DFT results

## MgBe3O4 in I-42m
HSE06 results
cell volume: 126.2 Å³
number of formula units Z: 2

## SrMg2CuGa in I4mm
SOGGA11 results
cell volume: 253.9 Å³
number of atoms in the cell: 10

## FrZnI3 in P6_3/mmc
optB88-vdW results
cell volume (Z = 2): 400.1 Å³

## FePtSb in P-62m
PBE results
cell volume (9 atoms): 153.6 Å³

## CsAlTiO4 in F-43m
r2SCAN results
cell volume: 551.9 Å³
number of atoms in the cell: 28

## Sc2ZrGaO in P4/mmm
r2SCAN+D3(BJ)-ATM results
cell volume: 82.20 Å³
number of formula units Z: 1
volume per atom: 16.44 Å³

## LiYSiO4 in I-4
r2SCAN results
cell volume (14 atoms): 152.6 Å³

## Co3Cu4 in R-3m
PET-OMat-S (machine-learned potential) results
cell volume (hexagonal axes): 238.8 Å³
number of atoms in the cell: 21

## Cs3Sn2Br9 in P3m1
r2SCAN+rVV10 results
cell volume: 502.3 Å³
number of atoms in the cell: 14
volume per atom: 35.88 Å³

## beta-lithium phosphate
r2SCAN results
cell volume (Z = 2): 153.3 Å³
volume per atom: 9.580 Å³

## GaB2Al3N6 in P31m
PBE results
cell volume: 109.1 Å³
number of atoms in the cell: 12

## Cu2CaSnSe4 in I-42m
PET-OMAD-S+D3(BJ) (machine-learned potential) results
remark: doubtful: it relaxed to a cell whose proportions differ from the given one's by over 8%
cell volume (16 atoms): 384.0 Å³
volume per atom: 24.00 Å³

## Ba2TiZrO6 in Amm2
rigid-ion Morse (force field) results
remark: doubtful
cell volume: 277.0 Å³
number of formula units Z: 2

## FeSbO2Br in P2_1
r2SCAN+U+rVV10 results
cell volume: 171.3 Å³
number of atoms in the cell: 10
volume per atom: 17.13 Å³

## NaLaTiO4 in P4/nmm
PET-MAD-S 1.6 (machine-learned potential) results
cell volume (Z = 2): 186.1 Å³

## BaCaSi4 in C222_1
SevenNet-0 (machine-learned potential) results
cell volume (24 atoms): 564.2 Å³
volume per atom: 23.51 Å³